DFT results

* HgCrTeO6 [P312], temperature: 300: Boltzmann equation in the hybrid HSE06 mean width of the phonons, as a share of their frequency, at 300 K by the Boltzmann equation in HSE06 1.63 %, share of the lattice thermal conductivity that is tunnelling between modes at 300 K by the Boltzmann equation in HSE06 3.12 %